Simulation summary

Stillinger-Weber (force field) run on triclinic Cd5Hg3SSeTe6 in P1 finished: unit cell volume = 509.1 Å³, number of formula units Z = 1, volume per atom = 31.82 Å³
MACE-MPA-0 (machine-learned potential) run on CrRuFeAl in F-43m finished: unit cell volume = 204.7 Å³, number of formula units Z = 4, volume per atom = 12.79 Å³
PBE+D3(BJ) run on As2SeTe2 in C2/m finished: volume of the conventional unit cell (Z = 4) = 510.6 Å³
GGA-PBE run on SrPbTi2O6 in Pmm2 finished: conventional cell volume (Z = 1) = 138.5 Å³
r2SCAN meta-GGA run on Ba3HfO5 in Amm2 finished: volume of the unit cell (18 atoms) = 323.3 Å³
HSE06 hybrid DFT run on orthorhombic Cu2ZnSiSe2Te2 in Fmm2 finished: conventional cell volume = 772.6 Å³, number of formula units Z = 4
GGA-PBEsol run on gamma-CuBr finished: unit-cell volume (8 atoms) = 174.6 Å³
r2SCAN meta-GGA run on tetragonal HoMgSn in I4/mmm finished: conventional cell volume = 301.1 Å³, number of formula units Z = 4
PBEsol+D3 run on rhombohedral KO3Br in R3m (remark: doubtful: it relaxed to a cell whose proportions differ from the given one's by over 8%) finished: unit cell volume (hexagonal axes) = 236.5 Å³, number of atoms in the cell = 15
r²SCAN+rVV10 run on PbSn3S4 in Pm finished: volume of the conventional unit cell (8 atoms) = 196.5 Å³
MACE-MPA-0 (machine-learned potential) run on GaP in C2/m finished: unit cell volume = 165.2 Å³, number of formula units Z = 4
GGA-PBEsol run on rhombohedral MgAg in R-3m finished: volume of the conventional unit cell (hexagonal axes) = 105.9 Å³, number of formula units Z = 3
r2SCAN meta-GGA run on Tl2Sn2TaO5 in P21/c finished: conventional cell volume = 1554 Å³, number of formula units Z = 8
r2SCAN meta-GGA run on cubic Ba3Y2Ir2O12 in Pn-3m finished: cell volume V = 572.3 Å³, number of atoms in the cell = 38
SevenNet-l3i5 (machine-learned potential) run on trigonal Mg3CdZn2O6 in P3m1 finished: volume of the conventional unit cell (Z = 1) = 156.6 Å³, volume per atom = 13.05 Å³
r2SCAN meta-GGA run on Pt2PdGa in P4/mmm finished: cell volume V = 59.31 Å³, number of atoms in the cell = 4